When Cs2SrCaBr6 (#87) is calculated with G0W0@r2SCAN, before the exciton, the theoretical band gap by G0W0, before the exciton is 7.34 eV. We ran G0W0@r2SCAN, before the exciton on LiCd7PdRh15O32 (#160) and found that its theoretical band gap by G0W0, before the exciton is 1.05 eV.